DFT results

- orthorhombic CaAgGa$_2$Si [No. 44]: DFT-PBEsol softest optical mode frequency at q = 0 (negative if unstable) 54.98 cm-1, electron-phonon coupling constant λ 0.324, electron mean free path (EMFP) at 300 K 13.30 nm